Computed values

* Ba2AsSe3Br (space group Pnma), Br vacancy: r2SCAN+rVV10 with HSE06 band edges (remark: further charges may be stable) (-/+) charge transition level above the VBM 1.89 eV, (-/+) charge transition level below the CBM 0.70 eV
* orthorhombic TiV2C (space group Cmcm, no. 63), N as a dilute alloying solute: r2SCAN enthalpy of solution of N substituting for C -2.76 eV, E_sol(N_C) at the solubility limit 1.11 eV, misfit volume of substitutional nitrogen on the carbon sublattice -1.2 Å³
* tetragonal LaIr2GeP (space group P4/nmm, no. 129), neutral V_Ir center (5-fold site), 30-atom supercell: PBEsol DOS within ~0.4 eV of E_F 0.518 states/eV per atom
* rhombohedral ZnMoF6 (space group R-3, no. 148): HISS theoretical energy gap 3.5 eV
* BaSr2Au (space group R3m): r2SCAN net spin moment 0.0 μ_B/atom
* hexagonal ordered Li3As0.5P0.5 (space group P-6m2, no. 187): PET-OMat-S+D3(BJ) (machine-learned potential) Voigt–Reuss–Hill shear modulus 39.44 GPa, modulus of elasticity (Hill average) 90.24 GPa, single-crystal elastic constant C11 112.6 GPa, single-crystal elastic constant C12 20.79 GPa, single-crystal elastic constant C13 -1.84 GPa, single-crystal elastic constant C33 121.4 GPa
* orthorhombic barium magnesium fluoride (space group Cmc2_1, no. 36), V_F center, 4a site at (0, 0.48, 0.35): r2SCAN with HSE06 band edges emission bandwidth at 300 K for hole capture by a center of charge 0 0.81 eV
* orthorhombic Ca2Co2Rh2IrB4 (space group Fmmm, no. 69): r2SCAN ε″ (interband, 0.5 eV) 15, ε″ (interband, 0.75 eV) 25, ε″ (interband, 1 eV) 25, ε″ (interband, 1.25 eV) 27, ε″ (interband, 1.5 eV) 26, ε″ (interband, 2 eV) 14
* CdTe/Cd0.3125Hg0.6875Te interface on a (110) CdTe substrate: HSE06+SOC barrier height for electrons going from CdTe to Cd0.3125Hg0.6875Te -0.825 eV, barrier height for holes going from CdTe to Cd0.3125Hg0.6875Te -0.335 eV, theoretical band gap of CdTe 1.266 eV, theoretical band gap of Cd0.3125Hg0.6875Te 0.107 eV
* monoclinic Zr2Cr3Bi (space group P2_1/m, no. 11), double counting: fixed, bands: pbesol, kelvin: 600: PBEsol+DMFT at 600 K with a fixed double counting, paramagnetic band gap of the paramagnetic state from DMFT 0.0 eV, DMFT mass renormalization 2.00, Sommerfeld coefficient γ per formula unit from DMFT 28.4 mJ/(mol K²), largest long-lived local moment along one axis in paramagnetic DMFT 1.52 μB, largest DMFT instantaneous local moment m_inst along the spin quantisation axis 2.65 μB
* hexagonal molybdenum trioxide (space group P6_3/m, no. 176): r2SCAN ΔE_hull 45 meV/atom, cohesion energy 5.56 eV/atom, mass per unit volume 3.88 g/cm³; vs experiment: MoO3 (rhombic, Pnma): cohesive energy 5.5367 eV per atom (0 K), density 4.7 g/cm³
* MgV4O5 (space group C2/m): r2SCAN+U E_form -2.3 eV/atom
* tetragonal Ba2Pd3InSn4 (space group P-4m2, no. 115): r2SCAN d_NN(Pd–Sn) 2.71 Å, d_NN(In–Sn) 2.87 Å, d_NN(Ba–Sn) 3.58 Å
* tetragonal NaMnGe (space group P4/nmm, no. 129): r2SCAN E_form -0.2 eV/atom
* orthorhombic K2InBi(110) (space group Pbcm, no. 57): r2SCAN r²SCAN adsorption energy E_ads of molecularly adsorbed H2O -0.72 eV
* monoclinic C4H3N3 (space group Pc, no. 7): r2SCAN+rVV10 shifted to the HSE06 gap refractive index at 589 nm for light polarized along b 1.59, n(589 nm) at 36° from the a axis 1.74, refractive index at 589 nm at 43° to the c axis 2.07
* tetragonal NaGaPbO4 (space group I-4, no. 82): PBEsol (remark: without LO-TO splitting) ω_max(Γ) 669 1/cm
* AlInGa4P2As4 (space group C222): PET-OMat-S+D3(BJ) (machine-learned potential) atomic volume 23 Å3/atom
* B3 AlSb (111)A on a hexagonal WSe2 (0001) substrate, lattice match 2: r2SCAN+rVV10 work of separation 0.316 J/m², shortest interatomic distance across the interface 3.50 Å, interfacial dipole 0.132 eV
* hexagonal BaMn2Ga9 (space group P6/mmm, no. 191): r2SCAN DOS(E_F) 0.42 per eV per atom
* AgCdAlTe3 (space group C222), (201) surface: r2SCAN surface energy per unit area 0.3 J/m²
* rhombohedral YAg3Te3 (space group R-3, no. 148), mobile electrons: HSE06+SOC Seebeck coefficient at 300 K and a carrier concentration of 1e+18 cm⁻³ -431 μV/K, Seebeck coefficient at 300 K and a carrier concentration of 1e+19 cm⁻³ -271 μV/K, Seebeck coefficient at 300 K and a carrier concentration of 1e+20 cm⁻³ -179 μV/K, Seebeck coefficient at 300 K and a carrier concentration of 1e+21 cm⁻³ -64 μV/K
* monoclinic Li3ZrCl7 (space group Cm, no. 8): r2SCAN+rVV10 4d orbital population per Zr atom (occupied states) 2.4, 3p orbital population per Cl atom (occupied states) 5.5, barycentre of the filled part of the Cl 3p band referenced to the valence band edge E_v -1.52 eV
* I41/amd Sn(110) on Cmce Ga(111): r2SCAN+rVV10 work of separation 1.30 J/m², shortest interatomic distance across the interface 2.81 Å, work function difference (Sn minus Ga) 0.276 eV